{"compound": "ZrNbTi2V2Ru2", "space_group": "P-4m2", "method": "MS-PBEl", "remark": "doubtful: it includes the strain energy of another functional's geometry", "formation energy [eV/atom]": -0.32}